Y₂Zr₃Rh₂ (space group No. 12) by r²SCAN => width of hyperbolic range 0.00 eV, mean interband ε2 from 800 to 2500 nm 44
Tl (space group Fm-3m) by r²SCAN => energy of formation 0.0 eV per atom
I4/mmm MoSi2(001) on P42/mnm GeO2(100), fit 2 by r2SCAN+rVV10 with HSE06 band edges (remark: this method failed a lab check: a barrier's change between two metals on one substrate) => electron barrier -0.280 eV, hole barrier 4.03 eV
Li2CuNbS4 (space group P-42m) by HSE06 => theoretical band gap 3.1 eV
Ba₂Ag₂F₇ (space group No. 12) by HSE06 => theoretical band gap 0.8 eV
TlCuHg₂F₈ (space group No. 2) by HSE06 => sizes of the largest moments within atomic spheres (Cu) 0.81 μB, sizes of the largest moments within atomic spheres (Tl) 0.16 μB
Sr2GaIrO6 (space group P21/c) by r²SCAN => field gradient Vzz (Sr) 3.19 ×10²¹ V/m², field gradient's asymmetry (Sr) 0.96, quadrupole coupling size (Sr) 23.5 MHz, highest NQR line (Sr) 3.61 MHz, field gradient Vzz (Ga) 3.89 ×10²¹ V/m², field gradient's asymmetry (Ga) 0.20
fluorite-type PtAl₂ by r²SCAN => permittivity at 633 nm (ε1) -16, permittivity at 633 nm (ε2) 4.7
Ti₄CN₂ (space group No. 65) by r2SCAN with the coupling to phonons => Sommerfeld coefficient γ in r2SCAN 6.61 mJ/(mol K²)
CaAg2TiS4 (space group I-4) by r²SCAN => lowest optical phonon at the zone centre (negative if imaginary) 29.17 cm⁻¹, mean electronic relative permittivity 6.189, long-wavelength refractive index (mean over directions) 2.488, birefringence (extraordinary less ordinary index) -0.097
BaSr2RuO5 (space group Immm) by r²SCAN => shear modulus 59.0 GPa, Young's modulus 152 GPa, Poisson ratio 0.29, density 5.99 g/cm³, hydrostatic bulk modulus 117 GPa, universal anisotropy index 0.96
Fr₂PuO₃ (space group No. 36) by r2SCAN+rVV10 => energy above hull 0.0 meV/atom, density 8.41 g/cm³, formation energy with spin-orbit coupling -2.465 eV/atom
YRh₂Zn (space group No. 123) by r²SCAN => field gradient Vzz (Y) 1.87 ×10²¹ V/m², field gradient's asymmetry (Y) 0.00, field gradient Vzz (Rh) -8.02 ×10²¹ V/m², field gradient's asymmetry (Rh) 0.01, field gradient Vzz (Zn) -1.25 ×10²¹ V/m², field gradient's asymmetry (Zn) 0.00
La5Ag4In (space group P4/mmm) by r²SCAN => colour CIELAB (L*) 78, colour CIELAB (a*) -2, colour CIELAB (b*) 4, colour CIELAB (C*) 5
Np2BrF6 (space group C2/m) by r2SCAN+U => volume 16 Å³ per atom
NiTa₃Nb₂N₆ (space group No. 187), double counting: fixed, bands: r2scan, kelvin: 600 by r2SCAN+DMFT at 600 K with a fixed double counting => magnetic ions' share of the states at the poorer edge of the gap by DMFT, taken as 0 if there is no gap or a wide band sets it 0.00 %
ZnInGa2 (space group P4/mmm) by r²SCAN => states at the Fermi level 0.34 per eV per atom
Co₄Ni₃Pd (space group No. 12) by r²SCAN => elastic constant (C11) 391 GPa, elastic constant (C12) 126 GPa, elastic constant (C13) 120 GPa, elastic constant (C22) 374 GPa, elastic constant (C23) 139 GPa, elastic constant (C33) 364 GPa
BiFeO₃ (space group No. 160) by r2SCAN+U => sizes of spin moments (with spin-orbit coupling, Fe) 3.88 μB
ZrNbGa₄ (space group No. 216) by SCAN+rVV10 => energy of formation -0.4 eV per atom
Sc₂TiNi₉ (space group No. 123), neutral Ni antisite on the Ti site, 48-atom simulation cell by GGA-PBEsol => density of states within about 0.4 eV of the Fermi level 0.972 states/eV per atom, spin polarisation near the Fermi level -20.51 %, net spin moment of the cell 5.495 μB, largest spin moment on one atom 0.763 μB
La₂AgN₂O (space group No. 12) by GGA-PBEsol => mean distance from the N site to its 2 nearest neighbours 2.010 Å
Cu₂HgGeS₄ (space group No. 40) by r²SCAN => energy of formation -0.3 eV per atom
Ga₂Sb₂S₃Te₃ (space group No. 166) by r2SCAN+D3(BJ) => volume 25 Å³ per atom
Be(H2PO2)2 (space group P41212), electrons by HSE06 + spin-orbit coupling => Seebeck coefficient at 300 K (doping 1e+18 per cm³) -620 μV/K, Seebeck coefficient at 300 K (doping 1e+19 per cm³) -423 μV/K, Seebeck coefficient at 300 K (doping 1e+20 per cm³) -236 μV/K
CaRh2O4 (space group Pnma) by r²SCAN => energy above hull 0.0 meV/atom, cohesive energy 5.14 eV/atom, density 6.79 g/cm³
Ca₂Rh₃P₃ (space group No. 59) by r²SCAN => electrons per atom (filled shells, Rh 4d) 8.4, band centre from the Fermi level (filled shells, Rh 4d) -3.17 eV, electrons per atom (filled shells, P 3p) 3.8, band centre from the Fermi level (filled shells, P 3p) -4.63 eV
Na₂In₂S₃Te (space group No. 5) by GGA-PBEsol (remark: without LO-TO splitting) => top optical phonon 321 cm⁻¹
MnSc₂Se₄ (space group No. 227), evaluated at temperature T = 300 K by r²SCAN => cubic forces at classical thermal displacements percent of harmonic 20, four phonon percent of heat carrying phonons scattering 8, tunnelling percent of conductivity 4
Ge₃H₁₂GaN (space group No. 160) by HSE06+D3 => lowest optical phonon at the zone centre (negative if imaginary) -53.12 cm⁻¹
Pb (100) (Fm3̄m) on a BaSiF₆ (101̄0) (R3̄m) substrate by r2SCAN+rVV10 => shortest distance across 3.07 Å, interface dipole 0.02 eV
Na2TiCl4 (space group Pbam) by r2SCAN+U and HSE06 => electronic permittivity 2.74, ionic permittivity 3.53, refractive index 1.65, birefringence 0.059, reflectance below the gap 0.061, electronic polarisability 14.0 Å³ per formula unit